Calculated properties

MgNiGa6 (R-3m) was studied in r²SCAN, where its energy above the convex hull equals 128 meV/atom, its E_coh equals 3.00 eV atom⁻¹, its N(EF) equals 0.30 per eV per atom, its bare electronic specific heat coefficient γ equals 5.68 mJ/(mol K²) and its crystal density equals 5.87 g cm⁻³. Within r²SCAN, MgRhZn (Imma) is found to have an energy above the convex hull of 8 meV/atom, an E_coh of 3.31 eV atom⁻¹, a N(EF) of 0.36 per eV per atom, a bare electronic specific heat coefficient γ of 2.55 mJ/(mol K²) and a crystal density of 6.84 g cm⁻³. UAl (Pmma) was studied in r²SCAN, where its energy above the convex hull equals 7 meV/atom, its E_coh equals 4.73 eV atom⁻¹, its N(EF) equals 1.14 per eV per atom, its bare electronic specific heat coefficient γ equals 5.38 mJ/(mol K²), its crystal density equals 11.94 g cm⁻³ and its ΔHf (incl. SOC) equals -0.195 eV atom⁻¹. Within r2SCAN+U+rVV10, TlVF2 (R-3m) is found to have an energy above the convex hull of 195 meV/atom, a N(EF) of 0.20 per eV per atom, a bare electronic specific heat coefficient γ of 1.88 mJ/(mol K²), a crystal density of 6.54 g cm⁻³ and a ΔHf (incl. SOC) of -2.047 eV atom⁻¹. Within r²SCAN, Mn2FeGe3 (Cmmm) is found to have an energy above the convex hull of 54 meV/atom, an E_coh of 3.87 eV atom⁻¹, a N(EF) of 0.38 per eV per atom, a bare electronic specific heat coefficient γ of 5.34 mJ/(mol K²) and a crystal density of 7.15 g cm⁻³. Ca2Ni6BP (R-3m) was studied in r²SCAN, where its energy above the convex hull equals 69 meV/atom, its E_coh equals 4.57 eV atom⁻¹, its N(EF) equals 0.60 per eV per atom, its bare electronic specific heat coefficient γ equals 14.1 mJ/(mol K²) and its crystal density equals 5.77 g cm⁻³. PtIn3Ga3Ge2 (P-62m) was studied in r²SCAN, where its energy above the convex hull equals 123 meV/atom, its E_coh equals 3.33 eV atom⁻¹, its N(EF) equals 0.39 per eV per atom, its bare electronic specific heat coefficient γ equals 8.28 mJ/(mol K²), its crystal density equals 8.27 g cm⁻³ and its ΔHf (incl. SOC) equals -0.085 eV atom⁻¹. MAB phase Mo2AlB2 (Cmmm) was studied in r²SCAN, where its energy above the convex hull equals 21 meV/atom, its E_coh equals 5.93 eV atom⁻¹, its N(EF) equals 0.37 per eV per atom, its bare electronic specific heat coefficient γ equals 4.40 mJ/(mol K²) and its crystal density equals 7.23 g cm⁻³. MgNi2P (Cmcm) was studied in r²SCAN, where its energy above the convex hull equals 37 meV/atom, its E_coh equals 4.14 eV atom⁻¹, its N(EF) equals 0.49 per eV per atom, its bare electronic specific heat coefficient γ equals 4.64 mJ/(mol K²) and its crystal density equals 5.60 g cm⁻³. SrCaAu (Pnma) was studied in r²SCAN, where its energy above the convex hull equals 8 meV/atom, its E_coh equals 3.05 eV atom⁻¹, its N(EF) equals 0.73 per eV per atom, its bare electronic specific heat coefficient γ equals 5.13 mJ/(mol K²), its crystal density equals 5.70 g cm⁻³ and its ΔHf (incl. SOC) equals -0.630 eV atom⁻¹. Within r²SCAN, Y2ScPt7P3 (I-4m2) is found to have an energy above the convex hull of 0.0 meV/atom, an E_coh of 6.02 eV atom⁻¹, a N(EF) of 0.35 per eV per atom, a bare electronic specific heat coefficient γ of 10.8 mJ/(mol K²), a crystal density of 12.6 g cm⁻³ and a ΔHf (incl. SOC) of -1.206 eV atom⁻¹. CsAmCdPo3 (Cmcm) was studied in r2SCAN+rVV10, where its energy above the convex hull equals 0.0 meV/atom, its E_coh equals 2.96 eV atom⁻¹, its N(EF) equals 0.43 per eV per atom, its bare electronic specific heat coefficient γ equals 6.12 mJ/(mol K²), its crystal density equals 7.73 g cm⁻³ and its ΔHf (incl. SOC) equals -0.898 eV atom⁻¹. Within r²SCAN, Y2CoNi3 (R-3m) is found to have an energy above the convex hull of 61 meV/atom, an E_coh of 4.75 eV atom⁻¹, a N(EF) of 0.53 per eV per atom, a bare electronic specific heat coefficient γ of 7.50 mJ/(mol K²) and a crystal density of 7.51 g cm⁻³. Within r2SCAN+rVV10, CrMoS4 (P-6m2) is found to have an energy above the convex hull of 95 meV/atom, an E_coh of 4.52 eV atom⁻¹, a N(EF) of 0.07 per eV per atom, a bare electronic specific heat coefficient γ of 0.96 mJ/(mol K²) and a crystal density of 4.33 g cm⁻³. Within r²SCAN, Zr10Si3Sb3 (P-62m) is found to have an energy above the convex hull of 83 meV/atom, an E_coh of 5.71 eV atom⁻¹, a N(EF) of 0.55 per eV per atom, a bare electronic specific heat coefficient γ of 20.8 mJ/(mol K²), a crystal density of 6.77 g cm⁻³ and a ΔHf (incl. SOC) of -0.797 eV atom⁻¹. ScFe22B6 (Fm-3m) was studied in r²SCAN, where its energy above the convex hull equals 65 meV/atom, its E_coh equals 5.09 eV atom⁻¹, its N(EF) equals 0.46 per eV per atom, its bare electronic specific heat coefficient γ equals 31.3 mJ/(mol K²) and its crystal density equals 7.20 g cm⁻³. Within r²SCAN, Ti2S (Pnma) is found to have an energy above the convex hull of 15 meV/atom, an E_coh of 5.30 eV atom⁻¹, a N(EF) of 0.63 per eV per atom, a bare electronic specific heat coefficient γ of 4.47 mJ/(mol K²) and a crystal density of 4.84 g cm⁻³. Experimentally, Ti2S (Pnnm) has a density of 4.6 g/cm³. Within r²SCAN, Ti2BiSb3 (Fmm2) is found to have an energy above the convex hull of 54 meV/atom, an E_coh of 3.56 eV atom⁻¹, a N(EF) of 0.22 per eV per atom, a bare electronic specific heat coefficient γ of 3.12 mJ/(mol K²), a crystal density of 8.31 g cm⁻³ and a ΔHf (incl. SOC) of -0.327 eV atom⁻¹. Bi2InTe4 (R-3m) was studied in r2SCAN+rVV10, where its energy above the convex hull equals 36 meV/atom, its E_coh equals 2.82 eV atom⁻¹, its N(EF) equals 0.47 per eV per atom, its bare electronic specific heat coefficient γ equals 7.70 mJ/(mol K²), its crystal density equals 7.36 g cm⁻³ and its ΔHf (incl. SOC) equals -0.229 eV atom⁻¹. Within r²SCAN, CoNiIr2 (I-4m2) is found to have an energy above the convex hull of 35 meV/atom, an E_coh of 5.89 eV atom⁻¹, a N(EF) of 0.73 per eV per atom, a bare electronic specific heat coefficient γ of 6.88 mJ/(mol K²), a crystal density of 16.64 g cm⁻³ and a ΔHf (incl. SOC) of 0.013 eV atom⁻¹. Within r²SCAN, TiMnRuIr (F-43m) is found to have an energy above the convex hull of 23 meV/atom, an E_coh of 5.96 eV atom⁻¹, a N(EF) of 0.84 per eV per atom, a bare electronic specific heat coefficient γ of 7.96 mJ/(mol K²), a crystal density of 11.55 g cm⁻³ and a ΔHf (incl. SOC) of -0.628 eV atom⁻¹. Within r²SCAN, MgNiRhSb (F-43m) is found to have an energy above the convex hull of 143 meV/atom, an E_coh of 3.93 eV atom⁻¹, a N(EF) of 0.60 per eV per atom, a bare electronic specific heat coefficient γ of 5.68 mJ/(mol K²), a crystal density of 8.47 g cm⁻³ and a ΔHf (incl. SOC) of -0.334 eV atom⁻¹. Within r²SCAN, YHf2ZrN4 (Imma) is found to have an energy above the convex hull of 41 meV/atom, an E_coh of 7.15 eV atom⁻¹, a N(EF) of 0.25 per eV per atom, a bare electronic specific heat coefficient γ of 4.72 mJ/(mol K²), a crystal density of 9.98 g cm⁻³ and a ΔHf (incl. SOC) of -1.931 eV atom⁻¹. Within r²SCAN, PtRhO4 (P2/m) is found to have an energy above the convex hull of 11 meV/atom, an E_coh of 4.53 eV atom⁻¹, a N(EF) of 0.37 per eV per atom, a bare electronic specific heat coefficient γ of 5.22 mJ/(mol K²), a crystal density of 9.48 g cm⁻³ and a ΔHf (incl. SOC) of -0.798 eV atom⁻¹. CaPt2Zn3 (Cmcm) was studied in r²SCAN, where its energy above the convex hull equals 57 meV/atom, its E_coh equals 3.65 eV atom⁻¹, its N(EF) equals 0.30 per eV per atom, its bare electronic specific heat coefficient γ equals 4.26 mJ/(mol K²), its crystal density equals 9.63 g cm⁻³ and its ΔHf (incl. SOC) equals -0.654 eV atom⁻¹. Rb2Te2Se3 (C2/m) was studied in r2SCAN+rVV10, where its energy above the convex hull equals 91 meV/atom, its E_coh equals 2.75 eV atom⁻¹, its N(EF) equals 0.29 per eV per atom, its bare electronic specific heat coefficient γ equals 4.76 mJ/(mol K²), its crystal density equals 4.39 g cm⁻³ and its ΔHf (incl. SOC) equals -0.639 eV atom⁻¹. Within r²SCAN, Ca6Au5P (Immm) is found to have an energy above the convex hull of 49 meV/atom, an E_coh of 3.65 eV atom⁻¹, a N(EF) of 0.41 per eV per atom, a bare electronic specific heat coefficient γ of 11.6 mJ/(mol K²), a crystal density of 7.51 g cm⁻³ and a ΔHf (incl. SOC) of -0.894 eV atom⁻¹. Within r²SCAN, MnPd6Au (P4/mmm) is found to have an energy above the convex hull of 4 meV/atom, an E_coh of 4.13 eV atom⁻¹, a N(EF) of 0.88 per eV per atom, a bare electronic specific heat coefficient γ of 16.56 mJ/(mol K²), a crystal density of 12.15 g cm⁻³ and a ΔHf (incl. SOC) of -0.221 eV atom⁻¹. Hf2ZrGa4 (I4/mmm) was studied in r²SCAN, where its energy above the convex hull equals 108 meV/atom, its E_coh equals 4.77 eV atom⁻¹, its N(EF) equals 0.49 per eV per atom, its bare electronic specific heat coefficient γ equals 8.05 mJ/(mol K²), its crystal density equals 9.42 g cm⁻³ and its ΔHf (incl. SOC) equals -0.513 eV atom⁻¹. NbPd3In2 (P4/mmm) was studied in r²SCAN, where its energy above the convex hull equals 75 meV/atom, its E_coh equals 4.35 eV atom⁻¹, its N(EF) equals 0.56 per eV per atom, its bare electronic specific heat coefficient γ equals 7.92 mJ/(mol K²) and its crystal density equals 10.46 g cm⁻³. V3NiPt4 (Pmmm) was studied in r²SCAN, where its energy above the convex hull equals 55 meV/atom, its E_coh equals 5.71 eV atom⁻¹, its N(EF) equals 0.78 per eV per atom, its bare electronic specific heat coefficient γ equals 14.72 mJ/(mol K²), its crystal density equals 14.71 g cm⁻³ and its ΔHf (incl. SOC) equals -0.527 eV atom⁻¹. Within r²SCAN, TiW7 (R-3m) is found to have an energy above the convex hull of 3 meV/atom, an E_coh of 7.62 eV atom⁻¹, a N(EF) of 0.34 per eV per atom, a bare electronic specific heat coefficient γ of 6.32 mJ/(mol K²), a crystal density of 17.49 g cm⁻³ and a ΔHf (incl. SOC) of -0.053 eV atom⁻¹.